Mn4SnO8 (space group C2/m) | r²SCAN+U | splitting between the top valence band and the next same-spin band: 0.26 eV